Task: estimate the r2SCAN+rVV10 and r2SCAN result for β-WCl6.
Answer: mean longitudinal polar phonon 36 meV

Q: What does r²SCAN give for Ca2AlSbO6 (space group P21/c)?
A: The mean longitudinal polar phonon is 76 meV.

Task: estimate the r2SCAN+rVV10 and r2SCAN result for GeP2Se6 (space group R3).
Answer: mean longitudinal polar phonon 22 meV

Q: What does r²SCAN give for BaF4 (space group P21/m)?
A: The mean longitudinal polar phonon is 38 meV.

Q: What does r²SCAN give for Ca2GeP2 (space group Cmc21)?
A: The mean longitudinal polar phonon is 33 meV.

Task: estimate the r²SCAN result for AgBS2 (space group P21).
Answer: mean longitudinal polar phonon 25 meV

Q: What does r²SCAN give for CaBiVO5 (space group Pbca)?
A: The mean longitudinal polar phonon is 57 meV.

Task: estimate the r2SCAN+rVV10 and r2SCAN result for ordered W0.5Mo0.5TeSe (space group P-6m2).
Answer: mean longitudinal polar phonon 31 meV

Q: What does r2SCAN+rVV10 and r2SCAN give for claudetite II (As2O3)?
A: The mean longitudinal polar phonon is 62 meV.

Q: What does r²SCAN give for Bi2Pd(SeO3)4 (space group P21/c)?
A: The mean longitudinal polar phonon is 37 meV.

Q: What does r2SCAN+rVV10 and r2SCAN give for BiCuO2 (space group P21/m)?
A: The mean longitudinal polar phonon is 37 meV.